DFT results

| compound | space group | theory | result |
|---|---|---|---|
| Cd6S3Se2Te | P3m1 | PET-MAD-S 1.6 (machine-learned potential) | unit-cell volume (12 atoms) 335.5 Å³ |
| Sb3SiZr2 | P-4m2 | r2SCAN+rVV10 | unit-cell volume 131.8 Å³; number of formula units Z 1 |
| In2N3Zn2 | P-3m1 | r2SCAN meta-GGA | unit-cell volume (Z = 2) 215.3 Å³ |
| Heusler LiPd2Ge | Fm-3m | DFT (PBEsol) | unit-cell volume (Z = 4) 214.9 Å³ |
| B2 lead telluride | - | PET-MAD-S 1.6 (machine-learned potential) | unit-cell volume (Z = 1) 63.71 Å³ |
| LiSi2B | P42/ncm | DFT (PBE) | unit-cell volume 210.4 Å³; number of atoms in the cell 16; volume per atom 13.15 Å³ |
| InBiO4 | Cmmm | DFT (PBEsol) | unit-cell volume 161.1 Å³; number of atoms in the cell 12 |
| Ir3PtSn8 | Pm-3m | r2SCAN meta-GGA | unit-cell volume 260.1 Å³; number of atoms in the cell 12 |